{"formula": "Mn3PtN antiperovskite", "xc": "DFT-PBEsol", "current weighted mean free path at 300 K [nm]": 1.4, "size of the currents spin polarisation [%]": 0.0}
{"formula": "FePt2", "sg": "No. 139", "xc": "DFT-PBEsol", "current weighted mean free path at 300 K [nm]": 29, "currents spin polarisation towards the majority [%]": 67}
{"formula": "CaCu5-type YFe5", "xc": "DFT-PBEsol", "current weighted mean free path at 300 K [nm]": 6.3, "currents spin polarisation towards the majority [%]": 5}